Computed values

| Compound | Space group | Functional | D_calc [g/cm³] | Formation energy ΔE_cp relative to the most competing phases [meV/atom] | Cohesive energy [eV per atom] | Density of states at the Fermi energy [per eV per atom] |
|---|---|---|---|---|---|---|
| Ta5BiO | #123 | r2SCAN+rVV10 | 15.61 | 425 | 6.94 | 0.64 |